Simulation summary

Crystal & Symmetry & Functional & Enthalpy of mixing ΔH_mix from the Pmn21 end members InGaAsSb and InGaAsP [meV per atom] \\
\hline
In2Ga2As2SbP & Pm & optB88-vdW & 13.62 \\